Computed values

compound & space group & theory & λ$_{ep}$ (r2SCAN) \\
\hline
TaTc$_{2}$Zr & Fm-3m & linear response in r2SCAN & 0.43 \\
CaGa & Cmcm & linear response in r2SCAN & 0.56 \\